* AgPbAsS<sub>3</sub> [P2<sub>1</sub>/c], V<sub>As</sub>: HSE trap level E<sub>t</sub> − E<sub>v</sub> (+2/+1) 0.18 eV, trap depth E<sub>c</sub> − E<sub>t</sub> (+2/+1) 1.90 eV, trap level E<sub>t</sub> − E<sub>v</sub> (+1/-1) 1.20 eV, trap depth E<sub>c</sub> − E<sub>t</sub> (+1/-1) 0.89 eV, trap level E<sub>t</sub> − E<sub>v</sub> (-1/-3) 1.38 eV, trap depth E<sub>c</sub> − E<sub>t</sub> (-1/-3) 0.71 eV
* BaAu<sub>2</sub>GaGe [I-4m2], -2.25% biaxial strain in the (110) plane: GGA-PBEsol lowest optical phonon frequency at Γ (imaginary shown as negative) 56.13 cm-1
* Gd<sub>3</sub>ScS [Pm-3m]: r²SCAN volume 30.5 Å3/atom
* hexagonal GaN(10-10) covered by RuSi(100): r2SCAN+rVV10 with HSE06 band edges hole barrier from RuSi into GaN 1.48 eV, electron barrier from GaN into RuSi -1.03 eV
* Sr2Pd6Ge [P-3m1]: r²SCAN interband contribution to ε<sub>2</sub> at 3 eV 12, interband contribution to ε<sub>2</sub> at 5 eV 5.5
* Cm(OH)<sub>2</sub>Br [P2<sub>1</sub>/m]: HSE calculated energy band gap 5.48 eV
* Pb<sub>2</sub>LuAl<sub>3</sub>O<sub>8</sub> [Pn-3m]: r²SCAN principal component of the electric field gradient at the aluminum site -2.05 ×10²¹ V/m², asymmetry parameter of the electric field gradient at Al 0.73, Al NQCC (absolute value) 7.28 MHz, highest Al NQR frequency 2.01 MHz
* YTeSe [Immm]: r2SCAN+rVV10 interband contribution to ε<sub>2</sub> at 0.5 eV 5.7, interband contribution to ε<sub>2</sub> at 0.75 eV 2.9, interband contribution to ε<sub>2</sub> at 1 eV 2.5, interband contribution to ε<sub>2</sub> at 1.25 eV 2.1, interband contribution to ε<sub>2</sub> at 1.5 eV 1.5, interband contribution to ε<sub>2</sub> at 2 eV 1.1
* CaSc<sub>2</sub>S<sub>4</sub> [Pnma], V<sub>S</sub>, site 4c at 0.47 0.25 0.28, in the growth that favours it most: r2SCAN with HSE06 band edges (remark: further charges may be stable) formation energy at the VBM for charge state +2 -1.64 eV, formation energy at the VBM for charge state +1 0.53 eV
* Ca2Pt4Ga3Ge [P-4m2]: r²SCAN principal component of the electric field gradient at the calcium site 1.37 ×10²¹ V/m², asymmetry parameter of the electric field gradient at Ca 0.23, Ca NQCC (absolute value) 1.36 MHz, highest Ca NQR frequency 0.289 MHz, principal component of the electric field gradient at the germanium site -5.24 ×10²¹ V/m², asymmetry parameter of the electric field gradient at Ge 0.00
* Li<sub>3</sub>InRh<sub>2</sub>O<sub>6</sub> [C2/m]: HSE calculated energy band gap 3.61 eV
* PbCdSnS<sub>3</sub>(11-20) surface [P3m1], 6.0 Å film: GGA-PBEsol surface formation energy 0.47 J m⁻²
* LaRh3Sn2 [Imma]: r²SCAN Rh–Sn nearest-neighbor distance 2.63 Å, La–Rh nearest-neighbor distance 3.30 Å
* Gd<sub>2</sub>O<sub>3</sub>(110) grown on Sb<sub>2</sub>TeSe<sub>2</sub>(0001): r2SCAN+rVV10 work per unit area to separate the interface into two free surfaces 0.44 J m⁻², shortest nearest-neighbour distance across the interface 2.60 Å
* spinel Lu<sub>2</sub>CdS<sub>4</sub>(110) surface, outermost layer a half-occupied layer of Lu, subsurface S, from the bulk band edges: HSE surface EA 3.77 eV
* Y<sub>3</sub>Rh<sub>4</sub>Zn [P4/mmm]: r²SCAN principal component of the electric field gradient at the zinc site -0.39 ×10²¹ V/m², asymmetry parameter of the electric field gradient at Zn 0.00, Zn NQCC (absolute value) 1.16 MHz, highest Zn NQR frequency 0.348 MHz
* Co<sub>7</sub>Ir [Fm-3m]: GGA-PBEsol current-weighted average electron MFP ⟨ℓ⟩ at 300 K 6.7 nm, conductivity spin polarization (σ<sub>maj</sub> − σ<sub>min</sub>)/(σ<sub>maj</sub> + σ<sub>min</sub>) 44 %
* Ru<sub>2</sub>B<sub>3</sub> [P6<sub>3</sub>/mmc]: r²SCAN Tc with μ* = 0.10 0.00 K, Tc with μ* = 0.16 0.00 K
* CsKAgSb [P21/m]: r2SCAN+rVV10 C<sub>44</sub> 19.4 GPa, C<sub>55</sub> 9.4 GPa, C<sub>66</sub> 7.5 GPa, C<sub>15</sub> -4.4 GPa, C<sub>25</sub> 4.1 GPa, C<sub>35</sub> 3.1 GPa
* Rb<sub>2</sub>TiSb<sub>2</sub>Se<sub>6</sub> [C2/m]: r2SCAN+rVV10 shifted to the HSE06 gap calculated absorption onset energy minus bandgap 0.04 eV, direct absorption edge (α = 10 μm⁻¹) 1.10 eV, photovoltaic efficiency limit of a 0.5 μm film from direct optical transitions 30.4 %
* VBe<sub>12</sub> [I4/mmm]: r2SCAN + spin-orbit coupling orbital magnetic moment of vanadium with spins along c -0.007 μ_B, orbital moment of V for a-axis magnetisation -0.009 μ_B
* C<sub>10</sub>H<sub>9</sub>NO<sub>3</sub>S [P-1]: r2SCAN+rVV10 C–H nearest-neighbor distance 1.08 Å, C–O nearest-neighbor distance 1.21 Å, first-neighbor distance r(C–C) 1.33 Å, C–N nearest-neighbor distance 1.39 Å, O–S nearest-neighbor distance 1.44 Å
* Ba<sub>2</sub>CdO<sub>2</sub>Br<sub>2</sub> [C2/m]: r2SCAN+rVV10 hull distance 0.0 meV/atom, E<sub>coh</sub> per atom 4.40 eV per atom, D<sub>calc</sub> 5.40 g/cm³
* theta-TaN [P-6m2], electrons: r2SCAN + spin-orbit coupling (remark: The undoped crystal's own electrons and holes change the coefficient by 10 μV/K or more up to 10²⁰ per cm³ at 300 K, up to 10²⁰ at 600 K and up to 10²¹ at 900 K, and the second set's often at heavier doping and lower temperature too. Those values, of which some even have their sign reversed, hang on the overlap, and on giving electrons and holes the same relaxation time. r2SCAN can close a real gap. HSE06 gives these bands no gap) S at carrier concentration 1e+18 cm⁻³ and T = 900 K 51 μV/K, S at carrier concentration 1e+19 cm⁻³ and T = 900 K 47 μV/K, S at carrier concentration 1e+20 cm⁻³ and T = 900 K 5 μV/K, S at carrier concentration 1e+21 cm⁻³ and T = 900 K -92 μV/K
* Ba<sub>12</sub>PtAu<sub>6</sub>(211) surface [Im-3]: r²SCAN (remark: perhaps lowered by a distortion) surface formation energy 0.30 J m⁻²
* Hf<sub>2</sub>PdGa [P4/mmm]: r²SCAN volume 17.9 Å3/atom
* BaHAsO<sub>4</sub>·H<sub>2</sub>O [Pbca]: r2SCAN shifted to the HSE06 gap long-wavelength limit of the optical refractive index n<sub>∞</sub> 1.64, ion-clamped dielectric constant 2.70, refractive index at 589 nm 1.66, birefringence in the long-wavelength limit 0.013, optical anisotropy Δn (589 nm) 0.013, Abbe's number 61 [measured: BaHAsO4(H2O)1 (phase not stated): refractive index 1.635 (at 589 nm)]
* Eu<sub>2</sub>FeSbO<sub>6</sub> [C2/m]: r2SCAN+U volume 12.6 Å3/atom
* PbSi<sub>7</sub>C<sub>8</sub> [F-43m]: PET-OMAD-S (machine-learned potential) lowest optical phonon frequency at Γ (imaginary shown as negative) 121.9 cm-1, directionally averaged lattice thermal conductivity κ<sub>L</sub> at 300 K 90.04 W/mK, average lattice thermal conductivity of the isotopically pure crystal at 300 K 96.31 W/mK
* BaInSb [Pnma]: HSE calculated energy band gap 0.00 eV
* Zr<sub>3</sub>Al<sub>3</sub>N [Fd-3m]: r²SCAN formation enthalpy -0.94 eV per atom
* YAu<sub>6</sub>Si<sub>2</sub> [P4/mmm]: r²SCAN unscreened Drude plasma energy 5.27 eV, lowest bare plasma energy over all polarisations 5.15 eV, first (lowest) plasmon energy 12.29 eV, localized surface plasmon resonance quality factor −ε<sub>1</sub>/ε<sub>2</sub> at 633 nm 0.46, percentage of solar radiation absorbed by an opaque slab 36 %, visible transmittance T<sub>vis</sub> at a film thickness of 10 nm 31 %